Calculated properties

When BaPbMnSe3 (space group Cmcm) is calculated with r2SCAN+rVV10 shifted to the HSE06 gap, the refractive index along the a axis at 589 nm is 2.97, the refractive index along the b axis at 589 nm is 2.85 and the c-axis refractive index at 589 nm is 3.19.
When Rb₃Pm₃ThSe₈ (space group R3̄m) is calculated with r2SCAN+rVV10 shifted to the HSE06 gap, the no(589 nm) is 2.49 and the c-axis refractive index at 589 nm is 2.27.
We ran r2SCAN shifted to the HSE06 gap on Er4(Te4O10)(SO4)4 (space group P-1) and found that its RI at 589 nm (vibration direction 30° from b) is 1.74, its refractive index n at 18° from [100] (λ = 589 nm) is 1.81 and its refractive index n for 589 nm light polarised at 12° to the c axis is 1.85.
We ran r2SCAN+U+rVV10 shifted to the HSE06 gap on K₃Na₃MnCl₈ (space group R3̄m) and found that its no(589 nm) is 1.60 and its c-axis refractive index at 589 nm is 1.61.